r²SCAN predicts that MnThSe3 [Cmcm] has a principal component of the electric field gradient at the manganese site of -4.91 ×10²¹ V/m², an asymmetry parameter η of the Mn EFG tensor of 0.11, a size of the Mn NMR quadrupolar coupling C_Q of 39.2 MHz, a highest nuclear quadrupole resonance frequency of manganese of 11.7 MHz, a principal component of the electric field gradient at the thorium site of -17.3 ×10²¹ V/m² and an asymmetry parameter η of the Th EFG tensor of 0.52.
r2SCAN+rVV10 gives Ra₄AsI₅ [Immm, no. 71] a principal component of the electric field gradient at the arsenic site of 4.94 ×10²¹ V/m², an asymmetry parameter η of the As EFG tensor of 0.77, a size of the As NMR quadrupolar coupling C_Q of 37.2 MHz and a highest nuclear quadrupole resonance frequency of arsenic of 20.3 MHz.
r2SCAN+rVV10 predicts that FrTl₅Cl₆ [C2/m, no. 12] has a principal component of the electric field gradient at the francium site of -8.69 ×10²¹ V/m² and an asymmetry parameter η of the Fr EFG tensor of 0.42.
r2SCAN+U gives CsNpNbO6 [Imma] a principal component of the electric field gradient at the cesium site of -0.68 ×10²¹ V/m², an asymmetry parameter η of the Cs EFG tensor of 0.48, a size of the Cs NMR quadrupolar coupling C_Q of 0.057 MHz, a highest nuclear quadrupole resonance frequency of cesium of 0.012 MHz, a principal component of the electric field gradient at the niobium site of -8.26 ×10²¹ V/m² and an asymmetry parameter η of the Nb EFG tensor of 0.09.
r2SCAN+rVV10 gives C6H24F6N2O2Sn [C2/m] a principal component of the electric field gradient at the oxygen site of -13.4 ×10²¹ V/m², an asymmetry parameter η of the O EFG tensor of 0.80, a size of the O NMR quadrupolar coupling C_Q of 8.27 MHz and a highest nuclear quadrupole resonance frequency of oxygen of 2.26 MHz.
r²SCAN predicts that Ba₂CuO₂Cl [R3̄m, no. 166] has a principal component of the electric field gradient at the barium site of 15.2 ×10²¹ V/m², an asymmetry parameter η of the Ba EFG tensor of 0.00, a size of the Ba NMR quadrupolar coupling C_Q of 86.7 MHz, a highest nuclear quadrupole resonance frequency of barium of 43.4 MHz, a principal component of the electric field gradient at the copper site of -10.4 ×10²¹ V/m² and an asymmetry parameter η of the Cu EFG tensor of 0.00.
r²SCAN gives Y₂CoGe₂ [C2/m, no. 12] a principal component of the electric field gradient at the cobalt site of 4.68 ×10²¹ V/m², an asymmetry parameter η of the Co EFG tensor of 0.99, a size of the Co NMR quadrupolar coupling C_Q of 47.5 MHz and a highest nuclear quadrupole resonance frequency of cobalt of 9.12 MHz.
r2SCAN+rVV10 predicts that BaNiSb [P2₁3, no. 198] has a principal component of the electric field gradient at the barium site of -2.60 ×10²¹ V/m², an asymmetry parameter η of the Ba EFG tensor of 0.00, a size of the Ba NMR quadrupolar coupling C_Q of 14.9 MHz, a highest nuclear quadrupole resonance frequency of barium of 7.43 MHz, a principal component of the electric field gradient at the nickel site of 1.34 ×10²¹ V/m² and an asymmetry parameter η of the Ni EFG tensor of 0.00.
r²SCAN gives Y₂PdCu₂ [C2/m, no. 12] a principal component of the electric field gradient at the palladium site of -8.09 ×10²¹ V/m², an asymmetry parameter η of the Pd EFG tensor of 0.51, a size of the Pd NMR quadrupolar coupling C_Q of 129 MHz and a highest nuclear quadrupole resonance frequency of palladium of 37.0 MHz.
r2SCAN+rVV10 predicts that Ba₄SiAt₄ [C2/m, no. 12] has a principal component of the electric field gradient at the silicon site of 0.65 ×10²¹ V/m² and an asymmetry parameter η of the Si EFG tensor of 0.14.
r2SCAN+U predicts that Na3LiMn2O6 [C2/m] has a principal component of the electric field gradient at the lithium site of 0.058 ×10²¹ V/m², an asymmetry parameter η of the Li EFG tensor of 0.16, a size of the Li NMR quadrupolar coupling C_Q of 0.056 MHz, a highest nuclear quadrupole resonance frequency of lithium of 0.028 MHz, a principal component of the electric field gradient at the manganese site of 1.11 ×10²¹ V/m² and an asymmetry parameter η of the Mn EFG tensor of 0.04.
r²SCAN gives TiTaVIr [Pmmm] a principal component of the electric field gradient at the titanium site of 0.84 ×10²¹ V/m², an asymmetry parameter η of the Ti EFG tensor of 0.56, a size of the Ti NMR quadrupolar coupling C_Q of 5.01 MHz, a highest nuclear quadrupole resonance frequency of titanium of 1.04 MHz and a principal component of the electric field gradient at the tantalum site of 9.57 ×10²¹ V/m².